{"compound": "La2PdGe3", "space_group": "Imm2", "method": "r²SCAN", "cell volume [Å³]": 278.6, "number of formula units Z": 2, "volume per atom [Å³]": 23.22}
{"compound": "BiRuO3", "space_group": "R3c", "method": "GGA-PBE", "cell volume V (hexagonal axes, 30 atoms) [Å³]": 370.6, "volume per atom [Å³]": 12.35}
{"compound": "SnGe₂Se₂Te", "space_group": "Immm", "method": "GGA-PBEsol", "unit-cell volume [Å³]": 295.2, "number of atoms in the cell": 12}
{"compound": "Ba₆O₅Se", "space_group": "C2/m", "method": "r²SCAN", "conventional cell volume (Z = 2) [Å³]": 570.7}